[r2SCAN] NbVIr6 (P-6m2): E_f = -0.60 eV per atom